DFT results

Y4N3 in Pm-3m was studied in r2SCAN, where its ΔE_hull equals 94 meV per atom, its E_coh equals 5.99 eV per atom, its D(EF) equals 0.36 per eV per atom, its γ_bare equals 5.95 mJ/(mol K²) and its density equals 5.62 g/cm^3.
TaFeGe in P4/nmm was studied in r2SCAN, where its ΔE_hull equals 0.0 meV per atom, its E_coh equals 5.77 eV per atom, its D(EF) equals 0.40 per eV per atom, its γ_bare equals 2.82 mJ/(mol K²), its density equals 11.65 g/cm^3 and its spin-orbit-corrected formation energy per atom equals -0.274 eV per atom.
VWN2 in Pmm2 was studied in PET-OMAD-S (machine-learned potential), where its lowest optical phonon frequency at Γ (imaginary shown as negative) equals 201.2 cm⁻¹, its direction-averaged CLTE at room temperature equals 5.678 10⁻⁶/K, its mean Gruneisen parameter ⟨γ⟩ (300 K) equals 1.728, its heat capacity at constant pressure (300 K) equals 74.72 J/(mol K) and its S at 298.15 K equals 64.12 J/(mol K).
Pd3B in Pnma was studied in r2SCAN, where its ΔE_hull equals 0.0 meV per atom, its E_coh equals 4.89 eV per atom, its D(EF) equals 0.36 per eV per atom, its γ_bare equals 3.40 mJ/(mol K²) and its density equals 10.78 g/cm^3. Experimentally, Pd3B (Pnma) has a density of 10.925 g/cm³ (X-ray).
HfCuP2 in P4/nmm was studied in r2SCAN, where its ΔE_hull equals 68 meV per atom, its E_coh equals 5.02 eV per atom, its D(EF) equals 0.30 per eV per atom, its γ_bare equals 2.84 mJ/(mol K²), its density equals 8.54 g/cm^3 and its spin-orbit-corrected formation energy per atom equals -0.755 eV per atom.
Within r2SCAN, ZrPdZn in Immm is found to have a ΔE_hull of 24 meV per atom, an E_coh of 4.33 eV per atom, a D(EF) of 0.56 per eV per atom, a γ_bare of 3.96 mJ/(mol K²) and a density of 8.76 g/cm^3.
Within r2SCAN, CeNF in P4/nmm is found to have a Cv (T = 50 K) of 10.8 J/(mol K), a Cv (T = 100 K) of 31.2 J/(mol K), a Cv (T = 200 K) of 53.7 J/(mol K), a Cv (T = 298 K) of 63.3 J/(mol K), a Cv (T = 600 K) of 71.4 J/(mol K) and a Cv (T = 1000 K) of 73.5 J/(mol K).
Within PBEsol+DMFT, HfRhCuSi2 in F222 is found to have a coefficient of the T-linear term in the electronic heat capacity of 5.815 mJ/(mol K²).
Y6SnSe5 in C2/m was studied in r2SCAN+rVV10, where its ΔE_hull equals 4 meV per atom, its E_coh equals 5.46 eV per atom, its D(EF) equals 0.39 per eV per atom, its γ_bare equals 10.9 mJ/(mol K²), its density equals 5.86 g/cm^3 and its spin-orbit-corrected formation energy per atom equals -1.875 eV per atom.
RuIrPdPt in P4mm was studied in r2SCAN, where its ΔE_hull equals 17 meV per atom, its E_coh equals 5.83 eV per atom, its D(EF) equals 0.88 per eV per atom, its γ_bare equals 8.28 mJ/(mol K²), its density equals 17.08 g/cm^3 and its spin-orbit-corrected formation energy per atom equals -0.031 eV per atom.
Within r2SCAN, AgPtAsO6 in P-31c is found to have a Cv (T = 50 K) of 25.2 J/(mol K), a Cv (T = 100 K) of 63.9 J/(mol K), a Cv (T = 200 K) of 127.8 J/(mol K), a Cv (T = 298 K) of 166.5 J/(mol K), a Cv (T = 600 K) of 206.1 J/(mol K) and a Cv (T = 1000 K) of 217.8 J/(mol K).
Within r2SCAN, harmonic, MgAl2O4 spinel is found to have a high-to-low edge ratio of the lowest-lying vibrational band gap at the r2SCAN level (1 if no gap opens) of 1, a r2SCAN ZPE of 88.1 meV per atom and a vib. entropy (298 K, r2SCAN) of 79.1 J/(mol K). In experiments on it, the standard entropy is 80.63 J/(mol K) (spinel, 298 K, calorimetry).
Fe2Al9 in P21/c was studied in PBEsol+DMFT, where its coefficient of the T-linear term in the electronic heat capacity equals 16.71 mJ/(mol K²).
Within r2SCAN+rVV10, RbCd4As3 in R-3m is found to have a ΔE_hull of 6 meV per atom, an E_coh of 2.25 eV per atom, a D(EF) of 0.012 per eV per atom, a γ_bare of 0.24 mJ/(mol K²) and a density of 5.91 g/cm^3.
chalcostibite CuSbS2 was studied in r2SCAN+rVV10, where its S_vib(50 K) equals 19.6 J/(mol K), its S_vib(100 K) equals 51.2 J/(mol K), its S_vib(200 K) equals 102.0 J/(mol K), its S_vib(298 K) equals 137.6 J/(mol K), its S_vib(600 K) equals 204.4 J/(mol K) and its S_vib(1000 K) equals 254.8 J/(mol K). Measurements on it find a standard entropy of 148 J/(mol K) (298 K, EMF).
Within a learned potential, harmonic, on a structure that the potential relaxed and DFT didn't, Cu2Ti2GeO8 in C2/m is found to have an edge ratio ν_high/ν_low of the lowest-lying vibrational band gap predicted by an ML potential (1 for a gapless spectrum) of 1, an EZP (ML potential) of 73.1 meV per atom and a vibrational entropy at 298 K by a learned potential of 220 J/(mol K).